Calculated properties

At the HSE06 with spin–orbit coupling level, p-type carriers in trigonal YScTeO6 [No. 163] (remark: The holes are so heavy that they may hop rather than move in bands, which the calculation assumes) shows a (PF/τ)_max (300 K) of 21 ×10¹⁰ W/(m K² s), a (PF/τ)_max (600 K) of 27 ×10¹⁰ W/(m K² s) and a (PF/τ)_max (900 K) of 27 ×10¹⁰ W/(m K² s). At the r2SCAN level, Mn2Al5 [C2/m] shows a bulk modulus B of 90 GPa. At the r2SCAN level, monoclinic CaMgAg4 [No. 12] shows a CIELAB lightness L* of 89, a CIELAB red-green coordinate a* of 0.00, a CIE 1976 b* coordinate of 7 and a chroma (C*ab) of 7. At the r2SCAN level, monoclinic Y2Pd3Au4 [No. 12] shows an unscreened plasma frequency of 4.35 eV, an rms electron group velocity at EF of 5.94 ×10⁵ m/s, a ρλ of 16.2 ×10⁻¹⁶ Ω m², a smallest intraband plasma frequency of 3.85 eV, a ħω_p (max) of 4.65 eV and a ρλ along the most favorable axis of 14.3 ×10⁻¹⁶ Ω m². According to PBEsol+U, monoclinic Cu2AlGaS2Se2 [No. 5] has a mean atomic volume of 19.8 Å³ per atom. At the r2SCAN level, tetragonal MgIn2Ga2 [No. 127] shows an electric field gradient Vzz at Mg of 1.33 ×10²¹ V/m², a ηQ(Mg) of 0.00, a modulus of the magnesium nuclear quadrupole coupling e²Qq/h of 6.39 MHz, a highest-frequency Mg NQR line of 1.92 MHz, an electric field gradient Vzz at In of -4.10 ×10²¹ V/m² and a ηQ(In) of 0.79. At the r2SCAN+rVV10 level, Ba2LaRh [P4/nmm] shows a theoretical bandgap of 0.00 eV. At the r2SCAN level, Cu3Te2 [P4mm] shows a dNN(Cu–Te) of 2.60 Å and a minimum Cu–Cu interatomic distance of 2.62 Å. At the r2SCAN level, CaAl2Sb2O7 [R32] shows an n-type DOS effective mass of 3.5 m₀, an electron effective density of states (Nc) at 300 K of 1.6e+20 cm⁻³, an energy difference between the first and second conduction bands of 1.35 eV, a hole effective mass of 2.4 m₀, a valence-band density-of-states effective mass of 2.5 m₀ and an effective DOS Nv (T = 300 K) of 9.9e+19 cm⁻³. According to HSE06 with spin–orbit coupling, p-type carriers in orthorhombic Ag2CdSnSe2S2 [No. 42] has a thermopower S with 1e+18 carriers/cm³ at 600 K of 615 uV/K, a thermopower S with 1e+19 carriers/cm³ at 600 K of 419 uV/K, a thermopower S with 1e+20 carriers/cm³ at 600 K of 237 uV/K and a thermopower S with 1e+21 carriers/cm³ at 600 K of 114 uV/K. According to r2SCAN, tetragonal Zr5Ga2Bi [No. 140] has an interband imaginary permittivity ε″ at 0.5 eV of 70, an interband imaginary permittivity ε″ at 0.75 eV of 42, an interband imaginary permittivity ε″ at 1 eV of 24, an interband imaginary permittivity ε″ at 1.25 eV of 19, an interband imaginary permittivity ε″ at 1.5 eV of 17 and an interband imaginary permittivity ε″ at 2 eV of 14. At the r2SCAN level, orthorhombic La3Pt4P4 [No. 71] shows a wavelength of the reflectance dip of 430 nm and a reflectance at the dip of 37 %. At the r2SCAN level, tetragonal Ti5In4Ga [No. 123] (uniaxial strain ε = -1.5% along [110]) shows a density of states within about 0.2 eV of the Fermi energy of 0.717 states/eV per atom, a strain energy of 1.662 meV per atom and a σ_uniaxial (tensile > 0) of -1.867 GPa. According to r2SCAN, tetragonal W2CrRh9 [No. 123] (remark: metallic, and in good metals electrons carry most of the heat) has a bulk-to-shear modulus ratio of 1.67, a P-wave velocity VP of 6.06 km/s, a transverse sound velocity of 3.50 km/s, an average speed of sound of 3.88 km/s, a Debye temperature θD of 480 K and a minimal lattice thermal conductivity (k_min) of 1.3 W/(m K). At the HSE06 level, trigonal Tl2NiPd3Se6 [No. 164] shows a theoretical bandgap of 0.53 eV. According to r2SCAN, hexagonal Hf3Pd2PtAl3 [No. 174] has an unscreened plasma frequency of 2.01 eV, an rms electron group velocity at EF of 2.30 ×10⁵ m/s, a ρλ of 33.2 ×10⁻¹⁶ Ω m², a smallest intraband plasma frequency of 1.45 eV, a ħω_p (max) of 2.81 eV and a ρλ along the most favorable axis of 20.2 ×10⁻¹⁶ Ω m². At the r2SCAN level, tetragonal LaPdAl5 [No. 123] shows a number of electrons in occupied 3p states per Al atom of 2.0 and a DOS-weighted average of E − EF over occupied Al 3p states of -3.36 eV. At the r2SCAN level, tetragonal Ni2ZnGa [No. 123] shows an electric field gradient Vzz at Ni of -1.57 ×10²¹ V/m², a ηQ(Ni) of 0.52, a modulus of the nickel nuclear quadrupole coupling e²Qq/h of 6.13 MHz, a highest-frequency Ni NQR line of 3.20 MHz, an electric field gradient Vzz at Zn of -1.18 ×10²¹ V/m² and a ηQ(Zn) of 0.00. According to HSE06, cubic ScZrRhCu [No. 216] (under 3 GPa) has a wavenumber of the lowest-lying optical phonon at the Brillouin zone centre (negative if imaginary) of 83.21 cm-1. At the r2SCAN+rVV10 level, rhombohedral Bi2AsP [No. 160] shows a reflectance at 450 nm of 59 %, a reflectance at 550 nm of 54 %, a reflectance at 633 nm of 48 % and a reflectance at 650 nm of 48 %. At the HSE06+BSE level, hexagonal lithium iodide shows an exciton binding energy (lowest direct state) of 0.548 eV, a photon energy of the first optically allowed exciton resonance of 4.856 eV and a BSE refractive index at 589 nm of 2.035. Measurements on LiI (Fm-3m) find a refractive index of 1.955 (at 589 nm, 298 K). At the r2SCAN+rVV10 level, the (113) surface of CaAu3Ga4 [P4/mmm] shows a surface formation energy of 1.05 J m-2. At the r2SCAN with HSE06 band edges level, Nd on Y's site in M-YTaO4 [C2/c] (in the growth that favours it most) shows a defect formation energy of the 0 charge state for EF at the valence band edge of 0.18 eV. At the r2SCAN with HSE06 band edges level, a C vacancy defect (VC) in alpha-Al4SiC4 (2b position, fractional coordinates 1/3, 2/3, 0.98) (remark: further charges may be stable) shows an emission FWHM at 300 K for hole capture in charge state +1 of 0.43 eV. According to r2SCAN, tetragonal Ca4BiPO [No. 107] has an electric field gradient Vzz at Bi of -1.32 ×10²¹ V/m², a ηQ(Bi) of 0.00, a modulus of the bismuth nuclear quadrupole coupling e²Qq/h of 13.5 MHz, a highest-frequency Bi NQR line of 2.24 MHz, an electric field gradient Vzz at P of -1.41 ×10²¹ V/m² and a ηQ(P) of 0.00. At the r2SCAN level, filled skutterudite PrRu4As12 shows an average Bader charge of Pr of 1.73 e, an average Bader charge of Ru of -0.07 e and an average Bader charge of As of -0.12 e. According to r2SCAN, Ba8IrPd3 [C222] has an average QTAIM atomic volume of Ba of 44.6 Å3, an average QTAIM atomic volume of Ir of 41.9 Å3 and an average QTAIM atomic volume of Pd of 44.9 Å3. At the r2SCAN level, BaSb2B4O12 [C2/c] shows a splitting of the top two valence bands of 0.00 eV. According to r2SCAN, Pd as a dilute alloying solute in hexagonal WRu7 [No. 187] (remark: it replaces Ru) has a solution energy referenced to the solute chemical potential at saturation of 0.38 eV and a solute relaxation volume of 0.9 Å³ per solute atom. At the r2SCAN level, trigonal K4Se3S [No. 156] shows a mean atomic volume of 33.1 Å³ per atom. At the PET-MAD-S 1.6 (machine-learned potential) level, monoclinic Sr6AsP2At3 [No. 12] (uniaxial strain ε = +2% along [100]) shows a mean atomic volume of 37.5 Å³ per atom. According to r2SCAN, Y2TeO6 [P21/c] (remark: without LO-TO splitting) has a maximum zone-center phonon frequency (no LO-TO splitting) of 720 cm-1.